Calculated properties

## HgFeCl2 (space group No. 12)
r²SCAN+U+rVV10 results
unsigned on-site spin magnetic moment (Fe, w/ SOC): 3.61 μ_B